DFT (r2SCAN) run on Np2Pd2In (space group #127) finished: states at the Fermi level per eV per atom of its element (Np 6d) = 0.52, states at the Fermi level per eV per atom of its element (Np 5f) = 0.35, states at the Fermi level per eV per atom of its element (Pd 4d) = 0.093, states at the Fermi level per eV per atom of its element (In 5s) = 0.024, states at the Fermi level per eV per atom of its element (In 5p) = 0.45
DFT (r2SCAN) run on La2Ni3PdSb4 (space group P-4m2) finished: states at the Fermi level per eV per atom of its element (La 5d) = 0.35, states at the Fermi level per eV per atom of its element (La 4f) = 0.086, states at the Fermi level per eV per atom of its element (Ni 3d) = 0.46, states at the Fermi level per eV per atom of its element (Pd 4d) = 0.24, states at the Fermi level per eV per atom of its element (Sb 5s) = 0.026, states at the Fermi level per eV per atom of its element (Sb 5p) = 0.26
DFT (r2SCAN) run on TiNb3Ga2 (space group Cmmm) finished: states at the Fermi level per eV per atom of its element (Ti 3d) = 1.13, states at the Fermi level per eV per atom of its element (Nb 4d) = 0.67, states at the Fermi level per eV per atom of its element (Ga 4s) = 0.014, states at the Fermi level per eV per atom of its element (Ga 4p) = 0.20
DFT (r2SCAN) run on BaSrIn2Sn2 (space group #194) finished: states at the Fermi level per eV per atom of its element (Ba 5d) = 0.33, states at the Fermi level per eV per atom of its element (Sr 4d) = 0.31, states at the Fermi level per eV per atom of its element (In 5s) = 0.065, states at the Fermi level per eV per atom of its element (In 5p) = 0.22, states at the Fermi level per eV per atom of its element (Sn 5s) = 0.014, states at the Fermi level per eV per atom of its element (Sn 5p) = 0.20
r²SCAN+rVV10 run on Ca9Sb3N2 (space group #164) finished: states at the Fermi level per eV per atom of its element (Ca 3d) = 0.24, states at the Fermi level per eV per atom of its element (Sb 5s) = 0.006, states at the Fermi level per eV per atom of its element (Sb 5p) = 0.033, states at the Fermi level per eV per atom of its element (N 2p) = 0.009
DFT (r2SCAN) run on YAg2Al3 (space group P6/mmm) finished: states at the Fermi level per eV per atom of its element (Y 4d) = 0.57, states at the Fermi level per eV per atom of its element (Ag 4d) = 0.040, states at the Fermi level per eV per atom of its element (Al 3p) = 0.18
DFT (r2SCAN) run on Y12Cu5Al (space group #71) finished: states at the Fermi level per eV per atom of its element (Y 4d) = 0.86, states at the Fermi level per eV per atom of its element (Cu 3d) = 0.090, states at the Fermi level per eV per atom of its element (Al 3p) = 0.41
DFT (r2SCAN) run on Sc2ZrAl (space group I-4m2) finished: states at the Fermi level per eV per atom of its element (Sc 3d) = 0.61, states at the Fermi level per eV per atom of its element (Zr 4d) = 0.64, states at the Fermi level per eV per atom of its element (Al 3p) = 0.18